We ran HSE06 with r2SCAN's spin-orbit shift on the 2D heterostructure molybdenum disulfide/Mo₀.₇₅W₀.₂₅Se₂ and found that its calculated band gap Eg of the bottom layer is 1.776 eV and its calculated band gap Eg of the top layer is 2.074 eV.

When CuIrSc₂ in P4/mmm, #123 is calculated with r²SCAN, the per-atom electron population of the occupied Sc(3d) states is 1.9, the EF-referenced center of mass of the occupied Sc 3d partial DOS is -2.52 eV, the per-atom electron population of the occupied Ir(5d) states is 8.1, the EF-referenced center of mass of the occupied Ir 5d partial DOS is -3.16 eV, the per-atom electron population of the occupied Cu(3d) states is 9.7 and the EF-referenced center of mass of the occupied Cu 3d partial DOS is -3.30 eV.

We ran r2SCAN+rVV10 on monolayer HfSe2 on MoSi2(110) and found that its Wad (unrelaxed) is 0.722 J m⁻², its sheet-to-surface distance is 2.86 Å, its WF of the contact is 4.14 eV and its change in vacuum level upon adsorption of the 2D material is 0.706 eV.

We ran PBEsol+SOC on KS₂Zr in R3̄m, #166 and found that its density of electronic states g(E) within roughly 0.2 eV on either side of the Fermi level is 0.460 states/eV per atom and its ⟨vF⟩ is 4.614 10⁵ m/s.

When a (110) thin film of CuK₂O₂ (ca. 11 Å thick, in the ordered crystal's own setting, outermost Cu sites occupied by Hg) is calculated with LDA, the vacuum work function is 3.58 eV.

In experiments on unstrained CdSe (P63mc), the hole mass is 0.6 m_e (density-of-states). When wurtzite cadmium selenide (+2.4% uniaxial deformation along [11̄00]) is calculated with r²SCAN, the directional harmonic mean hole mass ⟨1/mh*⟩⁻¹ is 0.276 m_0, the strain-induced change in total energy is 2.210 meV atom⁻¹ and the uniaxial tensile stress (negative in compression) is 1.047 GPa.

We ran LDA on Se₈Ta₁₅Y in I4mm, #107 and found that its density of electronic states g(E) within roughly 0.4 eV on either side of the Fermi level is 0.581 states/eV per atom.

We ran r2SCAN+rVV10 on MnRb₂Se₄Sn in Fddd, #70 and found that its nearest-neighbour bond length d(Sn–Se) is 2.53 Å, its nearest-neighbour bond length d(Mn–Se) is 2.57 Å and its nearest-neighbour bond length d(Rb–Se) is 3.58 Å.

When Ba₃MnO₉Ru₂ in P3̄m1, #164 is calculated with r2SCAN + SOC, the mL(Mn) with spins along the c direction is 0.013 μB and the Mn orbital magnetic moment (spin quantization axis along a) is 0.012 μB.

When Hf₇O₁₆Ti in P1, #1 is calculated with r²SCAN, the theoretical density is 9.78 g/cc, the decomposition energy (negative if stable) is 38 meV atom⁻¹ and the atomization energy per atom is 7.65 eV per atom.

We ran HSE06 on a Re substitutional on Au in Au₂Nb in P6/mmm, #191 (with 16.7% rhenium) and found that its density of electronic states g(E) within roughly 0.4 eV on either side of the Fermi level is 0.556 states/eV per atom.

When a S substitutional on P complexed with a Sn substitutional on In in indium phosphide (InP) is calculated with HSE06, the μ_spin(q = +2) is 0 μB and the μ_spin(q = 0) is 0 μB.

We ran r²SCAN on Ir₂PdSc₃ in P4/mmm, #123 and found that its mean net atomic charge of Sc from Bader analysis is 1.62 e, its mean net atomic charge of Ir from Bader analysis is -1.75 e and its mean net atomic charge of Pd from Bader analysis is -1.36 e.

We ran HSE06 on the Cu 2p3/2 XPS peak of CuS₂Y in Pnma, #62 and found that its EB referred to the valence-band maximum (VBM) is 929.51 eV.

When MoNi₈V in P4/m, #83 (-0.8% uniaxial deformation along [100]) is calculated with HSE06, the density of electronic states g(E) within roughly 0.2 eV on either side of the Fermi level is 0.587 states/eV per atom, the strain-induced change in total energy is 0.409 meV atom⁻¹ and the uniaxial tensile stress (negative in compression) is -1.308 GPa.

We ran vdW-DF2 on TiTaCSi in Pmm2 and found that its E_form is -0.20 eV per atom.

We ran r²SCAN on As₄InPd₃Sr₂ in P4̄m2, #115 and found that its Vzz at the Sr nucleus is 1.71 ×10²¹ V/m², its ηQ(Sr) is 0.77, its absolute value of the nuclear quadrupole coupling constant of strontium is 12.6 MHz, its maximum strontium nuclear quadrupole resonance (NQR) frequency is 2.00 MHz, its Vzz at the In nucleus is -2.47 ×10²¹ V/m² and its ηQ(In) is 0.00.

We ran r2SCAN's bands fitted to HSE06's (with spin-orbit coupling) on AsPtSb in P2₁3, #198 (temperature: 900, bands: hse06, carriers: holes, doping: 19) and found that its band-gap energy of the bands employed, from HSE06 with spin-orbit coupling (SOC) is 0.41 eV.

We ran r²SCAN on Au₅Mg₃ in Cmmm, #65 (remark: metallic, and in good metals electrons carry most of the heat) and found that its B/G ratio is 3.95, its longitudinal sound velocity is 3.36 km/s, its speed of sound (transverse waves) is 1.46 km/s, its mean sound velocity vm is 1.65 km/s, its Debye temperature (ΘD) is 189 K and its κ_min is 0.52 W m⁻¹ K⁻¹.

We ran AM05 on BaO₆Pb₂Sr in I4̄2m, #121 and found that its volume is 15.4 Å3/atom.

When zinc thioaluminate (ZnAl₂S₄) in I4̄, #82 is calculated with r²SCAN, the Vzz at the Zn nucleus is 1.14 ×10²¹ V/m², the ηQ(Zn) is 0.00, the absolute value of the nuclear quadrupole coupling constant of zinc is 3.36 MHz, the maximum zinc nuclear quadrupole resonance (NQR) frequency is 1.01 MHz, the Vzz at the S nucleus is -7.69 ×10²¹ V/m² and the ηQ(S) is 0.16.

When Pd₆SbSc in P4/mmm, #123 is calculated with r²SCAN, the E_form is -0.62 eV per atom.

When a Cl substitutional on O in delafossite silver aluminate in R3̄m, #166 is calculated with r2SCAN with HSE06 band edges (remark: further charges may be stable), the (0/+1) charge transition level above the VBM is 2.73 eV and the (0/+1) charge transition level below the CBM is 0.07 eV.

We ran r2SCAN+rVV10 on C₇H₆Cl₂O₃S in P1̄, #2 and found that its band gap pressure coefficient is -77.7 meV/GPa, its calculated bandgap volume deformation potential αV is 1.05 eV, its calculated dE_g^dir/d ln V is 0.73 eV and its incompressibility K is 13.6 GPa.

When C₂₂H₂₈Br₂N₄O₂PtS₂ in P1̄, #2 is calculated with r2SCAN+rVV10 shifted to the HSE06 gap, the refractive index at 589 nm in a direction 33° from the a axis is 1.68, the n(589 nm) at 53° from the b axis is 2.01 and the principal index of refraction at λ = 589 nm with vibration direction 19° from c is 2.07.

We ran r²SCAN on BaSrNBr in R3m and found that its magnetization M is 0.00 μB per atom.

We ran HSE06 on NaGeB6 in Cmce and found that its calculated E_gap is 3.11 eV.

We ran r²SCAN on CuInSc in P6̄2m, #189 and found that its ρλ along the worst axis is 81.2 ×10⁻¹⁶ Ω m².

When electrons in IrSF in P3m1 is calculated with HSE06 + SOC, the maximum power factor divided by relaxation time at room temperature is 20 ×10¹⁰ W/(m K² s), the maximum power factor divided by relaxation time at 600 K is 47 ×10¹⁰ W/(m K² s) and the maximum power factor divided by relaxation time at 900 K is 64 ×10¹⁰ W/(m K² s).

When cubic silver(100) on top of cubic rubidium hydride (100), fit 2 is calculated with r2SCAN+rVV10 (remark: this method failed a lab check: work of separation), the work of separation W_sep is 0.520 J m⁻².

When Bi₅CsS₈ in C2/m, #12 is calculated with HSE06, the E_form is -0.49 eV per atom.

We ran r²SCAN on yttrium(III) selenide (Y₂Se₃) in C2/m, #12 and found that its incompressibility is 44 GPa.